Formula & Space group & Method & Result \\
\hline
Cu2InAlTe4 & I-4 & r2SCAN+rVV10 & field gradient Vzz (In) -0.54 ×10²¹ V/m²; field gradient's asymmetry (In) 0.00; quadrupole coupling size (In) 10.1 MHz; highest NQR line (In) 1.69 MHz; field gradient Vzz (Al) 0.24 ×10²¹ V/m²; field gradient's asymmetry (Al) 0.00 \\
Hf$_{3}$ZrC$_{2}$Se$_{2}$ & No. 156 & r²SCAN & field gradient Vzz (Zr) 1.79 ×10²¹ V/m²; field gradient's asymmetry (Zr) 0.00; quadrupole coupling size (Zr) 7.64 MHz; highest NQR line (Zr) 2.29 MHz \\
C$_{20}$H$_{17}$ClN$_{2}$O$_{4}$ & No. 1 & r2SCAN+rVV10 & field gradient Vzz (Cl) 0.87 ×10²¹ V/m²; field gradient's asymmetry (Cl) 0.14; quadrupole coupling size (Cl) 1.73 MHz; highest NQR line (Cl) 0.866 MHz \\
Li$_{3}$NpV$_{2}$Se$_{6}$ & No. 2 & r²SCAN & field gradient Vzz (V) -4.24 ×10²¹ V/m²; field gradient's asymmetry (V) 0.70; quadrupole coupling size (V) 5.33 MHz; highest NQR line (V) 1.08 MHz \\
Rb$_{2}$NaLuI$_{6}$ & No. 225 & r2SCAN+rVV10 & field gradient Vzz (Rb) 0.00 ×10²¹ V/m²; field gradient Vzz (Na) 0.00 ×10²¹ V/m²; field gradient Vzz (Lu) 0.00 ×10²¹ V/m²; field gradient Vzz (I) 15.3 ×10²¹ V/m²; field gradient's asymmetry (I) 0.00; quadrupole coupling size (I) 254 MHz \\
LaSb$_{2}$ & No. 14 & r2SCAN+rVV10 & field gradient Vzz (La) -5.25 ×10²¹ V/m²; field gradient's asymmetry (La) 0.78; quadrupole coupling size (La) 26.1 MHz; highest NQR line (La) 5.24 MHz \\
In$_{4}$CrCl$_{7}$ & No. 12 & r2SCAN+U+rVV10 & field gradient Vzz (Cr) -3.55 ×10²¹ V/m²; field gradient's asymmetry (Cr) 0.27; quadrupole coupling size (Cr) 12.9 MHz; highest NQR line (Cr) 6.52 MHz \\
La$_{4}$P$_{3}$Cl & No. 65 & r2SCAN+rVV10 & field gradient Vzz (Cl) 0.76 ×10²¹ V/m²; field gradient's asymmetry (Cl) 0.57; quadrupole coupling size (Cl) 1.50 MHz; highest NQR line (Cl) 0.792 MHz \\
BaCe$_{2}$NiS$_{5}$ & No. 140 & r²SCAN & field gradient Vzz (Ba) -3.40 ×10²¹ V/m²; field gradient's asymmetry (Ba) 0.01; quadrupole coupling size (Ba) 19.4 MHz; highest NQR line (Ba) 9.70 MHz; field gradient Vzz (Ni) 7.90 ×10²¹ V/m²; field gradient's asymmetry (Ni) 0.32 \\
VAgAu$_{4}$ & No. 47 & r²SCAN & field gradient Vzz (V) -0.86 ×10²¹ V/m²; quadrupole coupling size (V) 1.08 MHz; highest NQR line (V) 0.208 MHz; field gradient Vzz (Ag) 1.27 ×10²¹ V/m²; field gradient's asymmetry (Ag) 0.99 \\
PbMnInBr$_{5}$ & No. 15 & r2SCAN+U+rVV10 & field gradient Vzz (Pb) -15.2 ×10²¹ V/m²; field gradient's asymmetry (Pb) 0.03; field gradient Vzz (Mn) -1.67 ×10²¹ V/m²; field gradient's asymmetry (Mn) 0.47; quadrupole coupling size (Mn) 13.3 MHz; highest NQR line (Mn) 3.84 MHz \\
Ba$_{2}$SrNb$_{5}$O$_{15}$ & No. 127 & r²SCAN & field gradient Vzz (Ba) 10.2 ×10²¹ V/m²; field gradient's asymmetry (Ba) 0.49; quadrupole coupling size (Ba) 58.2 MHz; highest NQR line (Ba) 30.2 MHz; field gradient Vzz (Sr) 0.18 ×10²¹ V/m²; field gradient's asymmetry (Sr) 0.00 \\
Y3Cu4As4O2 & I4/mmm & r²SCAN & field gradient Vzz (Cu) -3.63 ×10²¹ V/m²; field gradient's asymmetry (Cu) 0.30; quadrupole coupling size (Cu) 19.3 MHz; highest NQR line (Cu) 9.81 MHz; field gradient Vzz (O) 0.86 ×10²¹ V/m²; field gradient's asymmetry (O) 0.00 \\
Ca2Cu5Au12 & R-3m & r²SCAN & field gradient Vzz (Ca) 2.05 ×10²¹ V/m²; field gradient's asymmetry (Ca) 0.00; quadrupole coupling size (Ca) 2.02 MHz; highest NQR line (Ca) 0.433 MHz \\
La$_{3}$Mg$_{2}$TaO$_{9}$ & No. 14 & r²SCAN & field gradient Vzz (Ta) -2.69 ×10²¹ V/m²; field gradient's asymmetry (Ta) 0.75; quadrupole coupling size (Ta) 206 MHz; highest NQR line (Ta) 41.6 MHz \\
Ti$_{2}$PdIn & No. 123 & r²SCAN & field gradient Vzz (Ti) 1.57 ×10²¹ V/m²; field gradient's asymmetry (Ti) 0.62; quadrupole coupling size (Ti) 9.35 MHz; highest NQR line (Ti) 1.92 MHz; field gradient Vzz (Pd) -6.11 ×10²¹ V/m²; field gradient's asymmetry (Pd) 0.00 \\
Li$_{2}$CuP$_{2}$O$_{7}$ & No. 15 & r2SCAN+U & field gradient Vzz (Li) 0.08 ×10²¹ V/m²; field gradient's asymmetry (Li) 0.80; quadrupole coupling size (Li) 0.078 MHz; highest NQR line (Li) 0.043 MHz; field gradient Vzz (Cu) -12.2 ×10²¹ V/m²; field gradient's asymmetry (Cu) 0.02 \\
RbCr$_{3}$O$_{5}$ & No. 12 & r2SCAN+U & field gradient Vzz (Rb) -8.48 ×10²¹ V/m²; field gradient's asymmetry (Rb) 0.19; quadrupole coupling size (Rb) 27.4 MHz; highest NQR line (Rb) 13.8 MHz \\
PdPt$_{2}$Bi & No. 74 & r²SCAN & field gradient Vzz (Pd) 5.61 ×10²¹ V/m²; field gradient's asymmetry (Pd) 0.50; quadrupole coupling size (Pd) 89.6 MHz; highest NQR line (Pd) 25.7 MHz; field gradient Vzz (Bi) -13.0 ×10²¹ V/m²; field gradient's asymmetry (Bi) 0.96 \\
ErReB$_{4}$ & No. 55 & r²SCAN & field gradient Vzz (Re) 9.19 ×10²¹ V/m²; field gradient's asymmetry (Re) 0.42; quadrupole coupling size (Re) 431 MHz; highest NQR line (Re) 125 MHz \\
Mn4GeAs3 & Pmm2 & r²SCAN & field gradient Vzz (Ge) 1.74 ×10²¹ V/m²; field gradient's asymmetry (Ge) 0.13; quadrupole coupling size (Ge) 8.26 MHz; highest NQR line (Ge) 1.38 MHz \\
Dion–Jacobson layered perovskite RbSr$_{2}$Ta$_{3}$O$_{10}$ & - & r²SCAN & field gradient Vzz (Rb) 2.02 ×10²¹ V/m²; field gradient's asymmetry (Rb) 0.00; quadrupole coupling size (Rb) 6.52 MHz; highest NQR line (Rb) 3.26 MHz; field gradient Vzz (Sr) 1.99 ×10²¹ V/m²; field gradient's asymmetry (Sr) 0.00 \\
NiCo16FeS16 & P4/mmm & r²SCAN & field gradient Vzz (Ni) 0.19 ×10²¹ V/m²; field gradient's asymmetry (Ni) 0.00; quadrupole coupling size (Ni) 0.728 MHz; highest NQR line (Ni) 0.364 MHz; field gradient Vzz (Fe) 0.13 ×10²¹ V/m²; field gradient's asymmetry (Fe) 0.00 \\
Sc$_{2}$Ni$_{2}$Ga & No. 15 & r²SCAN & field gradient Vzz (Sc) 2.17 ×10²¹ V/m²; field gradient's asymmetry (Sc) 0.43; quadrupole coupling size (Sc) 11.5 MHz; highest NQR line (Sc) 2.42 MHz; field gradient Vzz (Ni) 4.87 ×10²¹ V/m²; field gradient's asymmetry (Ni) 0.11 \\